DFT results

KSmSe2 (R-3m) / DD-RSH-CAM (remark: 4f levels left out) / calculated band gap by DD-RSH-CAM 3.22 eV